Ag2SSiTe3Zn (Cm) by HISS => transverse speed of sound in a polycrystal 1.867 km/s, elastic Debye temperature 206.9 K